{"formula": "Nb12Ga3Ge", "sg": "No. 47", "xc": "DFT (r2SCAN)", "Nb 4d PDOS at E_F (states/eV/Nb atom)": 1.75, "Ga 4s PDOS at E_F (states/eV/Ga atom)": 0.046, "Ga 4p PDOS at E_F (states/eV/Ga atom)": 0.51, "Ge 4s PDOS at E_F (states/eV/Ge atom)": 0.049, "Ge 4p PDOS at E_F (states/eV/Ge atom)": 0.39}
{"formula": "Mg6ZnCrO8", "sg": "No. 123", "xc": "r2SCAN+U", "formation energy per atom [eV atom⁻¹]": -2.67}
{"formula": "tetradymite-type Bi2Te2Se", "sg": "R-3m", "case": "+3% uniaxial strain along [1-100]", "xc": "r2SCAN+D3(BJ)-ATM", "atomic volume [Å³/atom]": 33.5}
{"formula": "W7Mn", "sg": "No. 166", "xc": "DFT (r2SCAN)", "electronic density of states N(E_F) with SO coupling [per eV per atom]": 0.48, "cohesive energy with SOC [eV atom⁻¹]": 6.97}
{"formula": "Y3Co(0 0 1) surface", "sg": "No. 62", "case": "15.4 Å thin film", "xc": "DFT (r2SCAN)", "E_vac − E_F [eV]": 3.36}
{"formula": "VSi2O6", "sg": "Pbca", "xc": "r2SCAN+U", "ΔE_hull [meV per atom]": 68, "density [g/cm^3]": 3.32}
{"formula": "HoICl2", "sg": "No. 12", "xc": "r2SCAN+rVV10", "remark": "4f levels left out", "ΔE_hull [meV per atom]": 10, "density [g/cm^3]": 4.47, "formation energy with SOC [eV atom⁻¹]": -2.311}
{"formula": "C9H9Br2CuN2", "sg": "No. 12", "xc": "r2SCAN+SOC", "remark": "The undoped crystal's own electrons and holes change the coefficient by 10 μV/K or more up to 10¹⁹ per cm³ at 300 K, up to 10²¹ at 600 K and up to 10²¹ at 900 K, and the second set's often at heavier doping and lower temperature too. Those values, of which some even have their sign reversed, hang on the gap, and on giving electrons and holes the same relaxation time. r2SCAN usually makes a gap too narrow. HSE06 gives these bands a gap of 1.19 eV; The holes are so heavy that they may hop rather than move in bands, which the calculation assumes", "undoped σ/τ along the least conducting axis at room temperature [×10¹⁸ per Ω m s]": 0.0040, "undoped σ/τ along the least conducting axis at 600 K [×10¹⁸ per Ω m s]": 0.10, "undoped σ/τ along the least conducting axis at 900 K [×10¹⁸ per Ω m s]": 0.24}
{"formula": "LiAgO2", "sg": "No. 131", "xc": "DFT (r2SCAN)", "E(VB) − E(VB−1) [eV]": 0.54}
{"formula": "KFeCr2O8", "sg": "No. 12", "xc": "r2SCAN+U", "remark": "without LO-TO splitting", "highest Γ-point phonon frequency [cm-1]": 1034}
{"formula": "LiGa(SeO4)2", "sg": "No. 12", "xc": "r2SCAN shifted to the HSE06 gap", "photon energy at which the direct absorption coefficient reaches 1 μm⁻¹ [eV]": 5.26, "computed absorption onset relative to the band gap [eV]": 0.62, "photon energy at which the direct absorption coefficient reaches 10 μm⁻¹ [eV]": 5.99, "α_dir(589 nm) [per μm]": 0.00, "ideal solar cell efficiency η (thickness L = 0.5 μm, direct absorption) [%]": 0.0}
{"formula": "Bi3SbTe6", "sg": "No. 166", "case": "point defect N_Te, 6c lattice site at (0, 0, 0.21) in reduced coordinates", "xc": "hybrid DFT (HSE06)", "acceptor ionization energy (0/-) [eV]": 0.00}
{"formula": "Y3ScMg2", "sg": "No. 123", "xc": "DFT (r2SCAN)", "normalized volume derivative of the magnetic moment, (V/M)(dM/dV)": 0.39, "hydrostatic bulk modulus [GPa]": 44.3}
{"formula": "HfZr3Pt2", "sg": "No. 99", "xc": "hybrid DFT (HSE06)", "wavenumber of the lowest-lying optical phonon at the Brillouin zone centre (negative if imaginary) [cm-1]": 69.12}
{"formula": "MnGe4Se5", "sg": "No. 79", "xc": "DFT (r2SCAN)", "ΔE_hull [meV per atom]": 87, "cohesion energy [eV atom⁻¹]": 3.43, "density [g/cm^3]": 5.45}
{"formula": "Hf2PdZn2", "sg": "P4/mbm", "xc": "DFT (r2SCAN)", "electronic density of states N(E_F) with SO coupling [per eV per atom]": 0.58}
{"formula": "Sr3Ca2Au", "sg": "No. 71", "xc": "DFT (r2SCAN)", "V_zz(Ca) [×10²¹ V/m²]": 0.74, "η_Q(Ca)": 0.45, "magnitude of C_Q(Ca) [MHz]": 0.729, "highest Ca NQR frequency [MHz]": 0.153}
{"formula": "InAl3N3Sb", "sg": "No. 156", "xc": "LAK", "average DOS within approximately ±0.2 eV of the Fermi level [states/eV per atom]": 0.114}
{"formula": "TiNbAs", "sg": "No. 62", "xc": "DFT (r2SCAN)", "magnitude of C_Q(Nb) [MHz]": 36.4, "highest Nb NQR frequency [MHz]": 5.81, "V_zz(As) [×10²¹ V/m²]": 6.74, "η_Q(As)": 0.37, "magnitude of C_Q(As) [MHz]": 50.7, "highest As NQR frequency [MHz]": 25.9}
{"formula": "AmBi", "sg": "No. 166", "xc": "DFT (PBEsol)", "highest spin moment of any atom [μB]": 6.326}
{"formula": "Tl3Pb2BiSe6", "sg": "No. 12", "xc": "r2SCAN+rVV10", "V_zz(Pb) [×10²¹ V/m²]": 2.31, "η_Q(Pb)": 0.41, "V_zz(Bi) [×10²¹ V/m²]": 2.18, "η_Q(Bi)": 0.40, "magnitude of C_Q(Bi) [MHz]": 22.2, "highest Bi NQR frequency [MHz]": 3.65}
{"formula": "Ce2FeIr3Si4", "sg": "P-4m2", "xc": "DFT (r2SCAN)", "net magnetic moment μ [μB/atom]": 0.00}
{"formula": "Fm-3m BaF2(110) on Cmcm BaZnOS(110)", "xc": "r2SCAN+rVV10", "work per unit area to separate the interface into two free surfaces [J m-2]": 0.677, "shortest nearest-neighbour distance across the interface [angstrom]": 1.97, "dipole potential step across the interface [eV]": -1.41}
{"formula": "Cs2TiTeS2", "sg": "No. 63", "xc": "r2SCAN+rVV10", "magnitude of C_Q(S) [MHz]": 2.58, "highest S NQR frequency [MHz]": 1.35}